DFT results

1. PtRuNiSi₃ (Pm): PBEsol cell volume 154.5 Å³, number of formula units Z 2, volume per atom 12.88 Å³
2. WMoBSi (P3m1): PBEsol cell volume V 51.19 Å³, number of formula units Z 1, volume per atom 12.80 Å³